Calculations on CuAu-I-type PdMn (+1% (001) biaxial strain, out-of-plane dimension fixed) with DFT-LDA yield a density of states N(E) averaged over approximately E_F ± 0.4 eV of 0.505 states/eV per atom and a largest local magnetic moment (spin contribution) of 3.640 μ_B. Experiment gives unstrained PdMn (CuAuI type, P4/mmm) an ordered moment of 4.4 μB (for Mn, 298 K, neutron diffraction).

Calculations on BaFe2(SeO3)4 in P2/c with r²SCAN+U yield a Ba 5p orbital occupancy per atom of 6.0, a centre of gravity of the occupied Ba 5p states with respect to the top of the valence band of -10.65 eV, a Fe 3d orbital occupancy per atom of 5.6, a centre of gravity of the occupied Fe 3d states with respect to the top of the valence band of -5.78 eV, a Se 4p orbital occupancy per atom of 2.1 and a centre of gravity of the occupied Se 4p states with respect to the top of the valence band of -4.83 eV.

Calculations on NpYCl6 in C2, No. 5 with r²SCAN+rVV10 yield a net spin moment of 0.50 μB/atom.

With r²SCAN+rVV10, we obtain for Hg3TeS2 in Cc, No. 9 a PDOS(E_F) of mercury 5d orbitals per eV per atom of Hg of 0.001, a PDOS(E_F) of tellurium 5s orbitals per eV per atom of Te of 0.00, a PDOS(E_F) of tellurium 5p orbitals per eV per atom of Te of 0.011 and a PDOS(E_F) of sulfur 3p orbitals per eV per atom of S of 0.006.

Calculations on Hf3ZnO in Cmcm with DFT (r2SCAN) yield a ρ_calc of 12.67 g/cm^3, an energy above the lowest-energy combination of other phases of 40 meV per atom, a cohesive energy of 5.91 eV atom⁻¹ and a density of states at the Fermi energy of 0.51 per eV per atom.

Calculations on Al2InBr8 in C2/m, No. 12 with r²SCAN+rVV10 yield a largest sphere-integrated spin magnetic moment of 0.32 μ_B.

Calculations on In2Pd9La in P4/mmm, No. 123 with DFT (r2SCAN) yield a minimum Pd–Pd interatomic distance of 2.79 Å, a shortest Pd–In distance of 2.80 Å and a shortest La–Pd distance of 2.90 Å.

Calculations on Ga2VTi in P4/mmm, No. 123 with DFT (r2SCAN) yield a reflectivity at 450 nm of 47 %, a reflectivity at 550 nm of 47 %, a reflectivity at 633 nm of 50 % and a reflectivity at 650 nm of 50 %.

With PET-OMat-S (machine-learned potential), we obtain for Pd3CoFe4B4 in Amm2, No. 38 (remark: without LO-TO splitting) a maximum zone-center phonon frequency (no LO-TO splitting) of 565 1/cm.

With DFT (PBEsol), we obtain for WP2 in Cmc21 (+2.4% shear strain between [100] and [001]) a density of states N(E) averaged over approximately E_F ± 0.2 eV of 0.182 states/eV per atom, a strain energy E_s of 4.274 meV per atom and a shear stress component of 3.907 GPa.

With r²SCAN + SOC, we obtain for rocksalt BiSm (remark: The undoped crystal's own electrons and holes change the coefficient by 10 μV/K or more up to 10²¹ per cm³ at 300 K, up to 10²¹ at 600 K and up to 10²¹ at 900 K, and the second set's often at heavier doping and lower temperature too. Those values, of which some even have their sign reversed, hang on the overlap, and on giving electrons and holes the same relaxation time. r2SCAN can close a real gap. In the DFT code and without spin-orbit coupling, HSE06 gives these bands no gap) an intrinsic conductivity per unit relaxation time (σ/τ) at T = 300 K of 120 ×10¹⁸ per Ω m s, an intrinsic conductivity per unit relaxation time (σ/τ) at T = 600 K of 120 ×10¹⁸ per Ω m s and an intrinsic conductivity per unit relaxation time (σ/τ) at T = 900 K of 120 ×10¹⁸ per Ω m s.

With HSEsol, we obtain for PbGeSe2 in P4/nmm, No. 129 (lattice fixed to that of PbSnSe2) a theoretical direct band gap of 0.725 eV.